Within r2SCAN+U, Sr4CrOsTc2O12 (P4/m, #83) is found to have a magnetic moment per formula unit of 0.00 μB.

LaCu5As3 (Cmcm, #63) was studied in DFT (r2SCAN), where its magnetic moment per formula unit equals 0.00 μB.

Within DFT (r2SCAN), HfRhIn (F-43m, #216) is found to have a total magnetic moment of 0.7 μB/formula unit.

Within HSE12s, ErOF (P4/nmm, #129) (remark: other calculations of this phase find no net moment) is found to have a total moment μ_tot of 3.0 μB per formula unit.

BaYbSn (Pnma) was studied in DFT (PBE), where its total spin moment equals 0.00 μB/formula unit.

Ni3Pt (P63/mmc) was studied in OFR2, where its total spin moment per formula unit equals 2.5 μB.

Within DFT (r2SCAN), Li2Pd5P3 (C2/c) is found to have a total spin moment of 0.00 μB per formula unit.

SmMoO4 (C2/c) was studied in r2SCAN+U (remark: 4f moments left out), where its magnetic moment equals 0.00 μB per formula unit.

B2 RbH was studied in DFT (r2SCAN), where its magnetic moment equals 0.00 μB/formula unit.

LaCuSe2 (P2_1/c, #14) was studied in DFT (r2SCAN), where its magnetic moment per formula unit equals 0.00 μB.

Within revPBE+D3, Co2B (I4/mcm, #140) is found to have a total magnetic moment per formula unit of 1.93 μB.

Within DFT (r2SCAN), Cu3Au-type ScIr3 is found to have a magnetic moment per formula unit of 0.00 μB.

MnPtS4 (P-1, #2) was studied in hybrid DFT (HSE06), where its magnetic moment equals 0.00 μB/formula unit.

Within DFT (r2SCAN), BaCaSn (Pnma, #62) is found to have a total moment μ_tot of 0.00 μB per formula unit.

LaCu (Pm-3m, #221) was studied in DFT (r2SCAN), where its magnetic moment per formula unit equals 0.00 μB.

Within DFT (r2SCAN), TiCu2Si2 (Immm, #71) is found to have a total magnetic moment of 0.00 μB/formula unit.

Within r2SCAN+U, Ni4FeO5 (I4/m, #87) is found to have a total spin moment of 0.00 μB per formula unit.

KNa(NO2)2 (Pmm2, #25) was studied in DFT (r2SCAN), where its net magnetic moment equals 0.00 μB per formula unit.

Within DFT (PBE), Cs5AuTe2 (Cmcm, #63) is found to have a total magnetic moment per formula unit of 0.00 μB.

TiCrRh2B2 (P-62m, #189) was studied in DFT (r2SCAN) (remark: the magnetic order is undecided), where its total spin moment equals 0.7 μB/formula unit.

Within DFT (r2SCAN), KBaAlF6 (P6_3mc, #186) is found to have a total magnetic moment of 0.00 μB/formula unit.

LiRe3N6 (P6_3/mcm, #193) was studied in DFT (r2SCAN), where its magnetic moment equals 0.00 μB/formula unit.

PtS2Cl6 (P-1, #2) was studied in r2SCAN+D4, where its total magnetic moment per formula unit equals 0.00 μB.

Within PBE0, Co2FeSi (Fm-3m, #225) is found to have a total magnetic moment per formula unit of 6.0 μB.

WFeBi2 (C2/m, #12) was studied in r2SCAN+rVV10, where its total spin moment equals 0.00 μB per formula unit.

Fe2Ir (C2/m, #12) was studied in hybrid DFT (HSE06), where its magnetic moment equals 7.11 μB/formula unit.

LaTaON2 (Fmmm, #69) was studied in r2SCANh, where its net moment per formula unit equals 0.00 μB.

Hf2MoSe6 (C2/m) was studied in r2SCAN+rVV10 (remark: another spin order may be lower), where its total spin moment per formula unit equals 2.05 μB.

AgCuO2 (I4_122, #98) was studied in DFT (r2SCAN), where its magnetic moment per formula unit equals 0.00 μB.

Within DFT (PBEsol), Mg3Cu3Be (P3m1, #156) is found to have a total moment μ_tot of 0.00 μB per formula unit.

Sc5TeSe5 (C2/m, #12) was studied in DFT (r2SCAN), where its M_tot per f.u. equals 0.00 Bohr magnetons.

Within r2SCAN+U, Ca2Co11O22 (P1, #1) (remark: the magnetic order is undecided) is found to have a net magnetic moment of 1.00 μB/formula unit.